Calculated properties

When Ni on Be's site in BeSiAsP (Cc) is calculated with HSE06, the trap level Et − Ev (0/-) is 1.10 eV and the trap depth Ec − Et (0/-) is 0.62 eV.
We ran r2SCAN with HSE06 band edges on a Ge_Sb center in PtSiSb (No. 61) and found that its trap level Et − Ev (0/-) is 0.00 eV and its trap depth Ec − Et (0/-) is 0.38 eV.
We ran r2SCAN with HSE06 band edges on a H_i center in CuPt-ordered Ga2AsP (No. 160) and found that its trap level Et − Ev (+/-) is 0.94 eV and its trap depth Ec − Et (+/-) is 0.92 eV.
We ran r2SCAN with HSE06 band edges on Sr on Ag's site in AgIn5S8 (F-43m) and found that its trap level Et − Ev (+/0) is 0.94 eV and its trap depth Ec − Et (+/0) is 0.01 eV.
When the Si_Zn-H_i associate in ZnO is calculated with PBE0, the trap level Et − Ev (3+/+) is 2.65 eV.
When a P_Si center in CaMgSi (No. 62) is calculated with r2SCAN with HSE06 band edges, the trap level Et − Ev (+/0) is 0.28 eV and the trap depth Ec − Et (+/0) is 0.01 eV.
We ran r2SCAN+rVV10 with HSE06 band edges on Cd vacancy in MgCdTe2 (Pmn21) and found that its trap level Et − Ev (-/2-) is 1.13 eV and its trap depth Ec − Et (-/2-) is 1.23 eV.
When a N_O center in CaH2P2O7 (No. 15) (4e site (0, 0.53, 0.25)) is calculated with r2SCAN with HSE06 band edges, the trap level Et − Ev (3+/2+) is 0.81 eV, the trap depth Ec − Et (3+/2+) is 6.89 eV, the trap level Et − Ev (0/-) is 2.72 eV and the trap depth Ec − Et (0/-) is 4.98 eV.